{"compound": "Be2Cd3SSe4", "space_group": "I-4m2", "system": "+1.5% (001) biaxial strain", "method": "OFR2", "hole eff. mass (directional harmonic avg.) [mₑ]": 0.328}
{"compound": "BaCu2S2", "space_group": "P-3m1", "method": "r²SCAN", "lowest optical phonon frequency at Γ (imaginary shown as negative) [cm-1]": 56.61}
{"compound": "cerium palladium phosphide CePdP", "space_group": "P6_3/mmc", "method": "r²SCAN", "small-sphere absorption in water over the 400–700 nm range [μm²/μm³]": 13, "small-sphere absorption in water over the 700–1350 nm range [μm²/μm³]": 1.8}
{"compound": "Cu2B2Se3S", "space_group": "C2", "method": "r²SCAN", "C44 [GPa]": 72.3, "C55 [GPa]": 47.3, "C66 [GPa]": 78.8, "C15 [GPa]": -18.9, "C25 [GPa]": 3.7, "C35 [GPa]": 12.8}
{"compound": "Ta-Mn-Cu compound TaMnCu6", "space_group": "P4/mmm", "method": "PBEsol", "mass per unit volume [g/cc]": 10.17, "average nearest-neighbor distance ⟨dNN⟩ [Å]": 2.507, "cell length a [Å]": 6.137, "unit-cell parameter c [Å]": 2.675, "average of the 12 shortest interatomic distances from the Cu site [Å]": 2.642}
{"compound": "sodium aluminum bromide Na3AlBr6", "space_group": "Cmc2_1", "method": "r²SCAN+rVV10", "me* [mₑ]": 0.40}
{"compound": "cesium rubidium uranium oxide Cs3Rb2UO6", "space_group": "C2/m", "method": "HSE06", "magnitude of the largest O magnetic moment within atomic spheres [μ_B]": 0.15}
{"compound": "SrYGaS4", "space_group": "P21/m", "method": "r²SCAN", "remark": "has imaginary modes; without LO-TO splitting", "maximum zone-center phonon frequency (no LO-TO splitting) [cm-1]": 402}
{"compound": "Ti3SiO", "space_group": "Cmcm", "method": "r²SCAN", "modulus of elasticity in shear [GPa]": 101, "Young's modulus (Y) [GPa]": 256, "Poisson's ratio (μ)": 0.27, "mass per unit volume [g/cc]": 4.81, "bulk modulus −V(∂P/∂V) [GPa]": 180, "AU": 1.2}
{"compound": "Al3BN2P2", "space_group": "P-4m2", "method": "PET-OMAD-S+D3(BJ) (machine-learned potential)", "enthalpy of formation [eV atom⁻¹]": -0.82}
{"compound": "magnesium mercury oxide MgHgO2", "space_group": "R-3m", "system": "hole carriers", "method": "r²SCAN+SOC", "Seebeck coefficient S at T = 900 K and doping concentration 1e+18 cm⁻³ [uV/K]": 831, "Seebeck coefficient S at T = 900 K and doping concentration 1e+19 cm⁻³ [uV/K]": 633, "Seebeck coefficient S at T = 900 K and doping concentration 1e+20 cm⁻³ [uV/K]": 436, "Seebeck coefficient S at T = 900 K and doping concentration 1e+21 cm⁻³ [uV/K]": 248}
{"compound": "Ca-Y-Pt-Cd compound CaY3Pt4Cd2", "space_group": "C2", "method": "PET-OMAD-S (machine-learned potential)", "lowest optical phonon frequency at Γ (imaginary shown as negative) [cm-1]": 51.23}